Computed values

- InScYN3 (#107): PET-OMat-S (machine-learned potential) unit cell volume 158.3 Å³, number of atoms in the cell 12
- B7P2N3Sb2 (#160): GFN1-xTB (tight binding) volume of the conventional unit cell (hexagonal axes, Z = 3) 457.7 Å³